Calculated properties

We ran r2SCAN with HSE06 band edges on a F dopant on an O site (F_O) in carlfriesite (CaTe₃O₈) (site 8f at 0.1 0.24 0.12) and found that its ZPL position for hole capture by a center of charge -1 is 1.87 eV, its reorganisation energy λ for hole capture by a centre of charge -1 is 1.04 eV, its average vibrational quantum for hole capture by a center of charge -1 is 54 meV, its lower bound on the Huang–Rhys factor S for hole capture in charge state -1 is 19.3, its classical activation barrier to radiationless hole capture at a centre of charge -1 is 0.16 eV and its emission peak energy for radiative hole capture in charge state -1 is 0.83 eV.
We ran r2SCAN+U on LiCaFeF₆ (space group P3̄1c, no. 163) and found that its modulus of elasticity in shear is 33 GPa and its Young's modulus is 85 GPa.